Fr6Te2SeS [P3, No. 143]; PBEsol; conventional cell volume 473.0 Å³; number of formula units Z 1
FeBi2F8 [C2/m, No. 12]; CHGNet 0.3.0 (machine-learned potential); conventional cell volume 332.8 Å³; number of atoms in the cell 22
Mn5NiGa3 [C2/m]; r²SCAN; conventional cell volume 499.0 Å³; number of formula units Z 4; volume per atom 13.86 Å³
NaInS2 [R3m, No. 160]; PET-OMat-S (machine-learned potential); conventional cell volume (hexagonal axes) 263.4 Å³; number of atoms in the cell 12; volume per atom 21.95 Å³
Sc3Zr4TaN8 [R-3m, No. 166]; r²SCAN; conventional cell volume (hexagonal axes, 48 atoms) 553.9 Å³; volume per atom 11.54 Å³
LuTiGe4 [Amm2]; PBEsol (remark: doubtful: it relaxed to a cell whose proportions differ from the given one's by over 8%); conventional cell volume (Z = 2) 209.1 Å³
Ru3AgNi2 [P3m1]; HSE06 (remark: doubtful); conventional cell volume (Z = 1) 81.15 Å³; volume per atom 13.53 Å³
SrNi4Sn2 [I4/mcm, No. 140]; r²SCAN; conventional cell volume 474.3 Å³; number of formula units Z 4